DFT results

With r2SCAN, we obtain for rhombohedral Cs2ZrI6O18 (R-3) an average frequency weighted by the Cs partial VDOS of 67 1/cm, an average frequency weighted by the Zr partial VDOS of 221 1/cm, an average frequency weighted by the I partial VDOS of 191 1/cm and an average frequency weighted by the O partial VDOS of 397 1/cm.
Calculations on cubic Cs3TeO4F (P-43m) with r2SCAN+rVV10 yield an elastic stiffness C11 of 36.8 GPa, an elastic stiffness C12 of 22.0 GPa and an elastic stiffness C44 of 12.3 GPa.
With r2SCAN+rVV10, we obtain for Fm-3m LaS(100) on Fm-3m CaSe(100) (remark: this method failed a lab check: work of separation) an ideal work of separation of 1.31 J m⁻².
Calculations on tetragonal AlKTe2 (P42/m) (-1.5% biaxial strain parallel to (001)) with MACE-MPA-0+D3(BJ) (machine-learned potential) yield a strain energy per atom of 1.213 meV/atom and a mean biaxial stress (tension positive) of -0.313 GPa.
With r2SCAN, we obtain for hexagonal Al3IrNiCoZr3 (P-6) a shear modulus G of 65.4 GPa, a tensile modulus of 172 GPa, a Poisson's ratio ν of 0.31, a density of 7.52 g cm⁻³, a bulk modulus under hydrostatic loading of 153 GPa and a universal anisotropic index of 2.4.
With r2SCAN, we obtain for monoclinic GaLa5 (C2/m) a bulk modulus B of 28 GPa.
With r2SCANh, we obtain for Rb2PbO3 (Cmc21) a high-frequency dielectric constant of 3.30, a lowest Γ-point optical vibrational wavenumber of 64 1/cm and a highest phonon frequency at Γ with the non-analytical term correction of 632 1/cm.
With r2SCAN with HSE06 band edges, we obtain for the S vacancy in tetragonal Cu2AgPS4 (I-42m) (in the growth regime where the defect forms most readily) a formation energy for EF in the middle of the band gap of 0.93 eV.
Calculations on tetragonal Au4Sn2GeBi (I4/mmm) with r2SCAN yield an interband imaginary permittivity ε″ at 0.5 eV of 120, an interband imaginary permittivity ε″ at 0.75 eV of 52, an interband imaginary permittivity ε″ at 1 eV of 33, an interband imaginary permittivity ε″ at 1.25 eV of 25, an interband imaginary permittivity ε″ at 1.5 eV of 23 and an interband imaginary permittivity ε″ at 2 eV of 21.
With r2SCAN, we obtain for Al2Mg3Si3O12 garnet a calculated bandgap of 6.04 eV. Measurements on it find a band gap of 8.7 eV (pyrope, 300 K, normal-incidence specular reflectance).
With r2SCAN+rVV10, we obtain for P21/c La2Si2O7(001) on R-3c PrAlO3(10-11) a shortest interatomic distance across the interface of 1.87 Å.
With r2SCAN+rVV10, we obtain for hexagonal MnRb6Se4 (P63mc) a magnetization M of 0.00 μ_B/atom.
With HSE06, we obtain for FrCoF4 (P-1) a calculated minimum vertical gap between the valence and conduction bands of 4.09 eV and a calculated band gap including spin-orbit coupling of 4.06 eV.
Calculations on Cu3SbSe4 (I-42m) with PBEsol (remark: without LO-TO splitting) yield a maximum zone-center phonon frequency (no LO-TO splitting) of 208 1/cm.
Calculations on Co in Ir at 500 K with r2SCAN yield a GB segregation free energy of -0.157 eV, an E_seg at the most stable site of -0.293 eV and a solute misfit volume of -2.421 Å^3.
With r2SCAN+rVV10, we obtain for Pm-3m TiTc(100) on I41/amd ScVO4(110) (remark: this method failed a lab check: work of separation) an ideal work of separation of 2.09 J m⁻².
Calculations on rhombohedral Bi3SnLa8Te4 (R-3m) with r2SCAN+rVV10 yield a ΔHf of -1.56 eV/atom.
Calculations on tetragonal AuZrHf2N (P4/mmm) with r2SCAN yield an average volume per atom of 17.1 Å3/atom.
With r2SCAN, we obtain for SrC2N2Se2 (C2/c) a minimum optical phonon frequency ω_min at the Γ point (imaginary modes negative) of 30.45 1/cm, a mean clamped-ion dielectric constant of 3.476 and a static refractive index n(0) averaged over directions of 1.864.
With r2SCAN+rVV10, we obtain for a GaAs(110)/Si(110) junction an ideal work of separation of 2.58 J m⁻², a shortest interatomic distance across the interface of 2.36 Å and a dipole potential step across the interface of -0.260 eV.
With mTASK, we obtain for cubic AuSr2As (Fm-3m) (at the lattice parameters of Ca2AuAs) a calculated minimum vertical band gap of 1.434 eV.
Calculations on electrons in orthorhombic BeGeN2 (Pna21) with HSE06 + spin-orbit coupling yield a Seebeck coefficient (1e+18 cm⁻³ doping, 600 K) of -455 μV/K, a Seebeck coefficient (1e+19 cm⁻³ doping, 600 K) of -262 μV/K and a Seebeck coefficient (1e+20 cm⁻³ doping, 600 K) of -100 μV/K.
Calculations on LiNaNb2S6 (Pmm2) with HISS yield a calculated bandgap of 1.36 eV.
Calculations on S vacancy in rock-salt MgS (Fm-3m) with DD-RSH-CAM (remark: further charges may be stable) yield a (+1/+2) thermodynamic transition level above the valence band edge of 2.50 eV, a (+1/+2) thermodynamic transition level below the conduction band edge of 1.96 eV, a (0/+1) thermodynamic transition level above the valence band edge of 2.95 eV and a (0/+1) thermodynamic transition level below the conduction band edge of 1.50 eV.